| crystal | symmetry | case | theory | theoretical energy gap [eV] |
|---|---|---|---|---|
| Zr6Ta3Ir2Rh | Cmmm | +2.25% biaxial strain in the (100) plane, other dimensions held | optB88-vdW | 0.0 |